DFT results

FeV12Ge3 (Pmmm) / r2SCAN meta-GGA / Drude plasma frequency 2.41 eV / Fermi-surface rms average of v_F 1.69 ×10⁵ m/s / ρ·λ 16.0 ×10⁻¹⁶ Ω m² / minimum unscreened plasma frequency 2.23 eV / maximum plasma energy ħω_p 2.51 eV / best-axis ρλ 14.9 ×10⁻¹⁶ Ω m²
Sc6PdSn2 (P-62m) / r2SCAN meta-GGA / Curie point temperature 375 K / molecular-field ordering temperature 486 K / Curie–Weiss θ 484 K / magnon bandwidth W 562 meV
UCs2Te3O12 (R-3m) / r2SCAN meta-GGA / volume per atom 16.5 Å^3/atom
R-3m NaYS2(10-14) on I-42d CuInSe2(110) / r2SCAN+rVV10 / interface separation energy 0.561 J m⁻² / shortest film–substrate distance 2.32 Å / interface dipole (ID) -1.14 eV